First-principles data

formula & space group & case & theory & result \\
\hline
LiMnAs & P4/nmm & - & DFT-r2SCAN & elastic constant (C11) 105 GPa; elastic constant (C12) 18.5 GPa; elastic constant (C13) 23.7 GPa; elastic constant (C33) 90.3 GPa; elastic constant (C44) 34.4 GPa; elastic constant (C66) 34.2 GPa \\
RbKPaO4 & I4mm & - & DFT-r2SCAN & magnetisation 0.087 T; spin polarisation at Fermi level -94 % \\
spinel CuZr2S4 & - & - & DFT-r2SCAN & vibrational free energy (50 K) 39 meV/atom; vibrational free energy (100 K) 36 meV/atom; vibrational free energy (200 K) 21 meV/atom; vibrational free energy (298 K) -5 meV/atom; vibrational free energy (600 K) -124 meV/atom; vibrational free energy (1000 K) -341 meV/atom \\
Sc2WMn5B2 & P4/mbm & - & DFT-r2SCAN & site moments (Sc) -0.33 μB; site moments (W) -0.94 μB; site moments (B) -0.25 μB \\
Ba4LaO5 & I4/m & - & DFT-r2SCAN & formation energy -2.8 eV per atom \\
Cd2Hg4Te3SSe2 & P1 & - & PET-OMAD-S (machine-learned potential) & formation energy -0.3 eV per atom \\
RbInI4O12 & C2 & +1% biaxial strain in the (001) plane & AM05 & calculated smallest direct gap 3.014 eV \\
Mn3Rh & P-4m2 & - & DFT (LDA) & net magnetic moment 0.0 μB per atom \\